Q: What does r²SCAN give for Al$_3$Au$_5$PdZr$_3$ (Imm2, no. 44)?
A: The frequency of the lowest Γ-point optical mode (negative values denote imaginary frequencies) is 28.20 1/cm.

Task: estimate the LDA result for PdBaO$_3$ (Pm$\bar{3}$m, no. 221).
Answer: enthalpy of formation -1.65 eV per atom

Q: What does LDA give for ZrHfN2 (P-6m2)?
A: The frequency of the lowest Γ-point optical mode (negative values denote imaginary frequencies) is 163.4 1/cm.

Q: What does r²SCAN give for PtIr$_2$Ti (P4/mmm, no. 123)?
A: The principal component of the electric field gradient at the titanium site is -0.85 ×10²¹ V/m², the titanium electric field gradient (EFG) asymmetry parameter is 0.00, the magnitude of the Ti quadrupole coupling constant is 5.06 MHz and the highest-frequency Ti NQR line is 1.08 MHz.

Task: estimate the r²SCAN result for Al$_2$AgBa$_2$ (C2/c, no. 15).
Answer: elastic constant C$_{11}$ 51.7 GPa, elastic constant C$_{12}$ 20.6 GPa, elastic constant C$_{13}$ 20.5 GPa, elastic constant C$_{22}$ 59.5 GPa, elastic constant C$_{23}$ 12.1 GPa and elastic constant C$_{33}$ 79.6 GPa

Task: estimate the GGA-PBEsol result for IrLiS$_2$ (R$\bar{3}$m, no. 166).
Answer: frequency of the lowest Γ-point optical mode (negative values denote imaginary frequencies) 114.0 1/cm

Q: What does r2SCAN+rVV10 give for the (110) face of rubidium hexabromoantimonate(IV) (Fm$\bar{3}$m, no. 225) (terminated by half a layer of Br over Rb$_2$SbBr$_2$)?
A: The work function is 5.70 eV.

Q: What does MACE-MPA-0 (machine-learned potential) give for In2CoNiSn2 (R3m)?
A: The bulk elastic modulus is 79 GPa.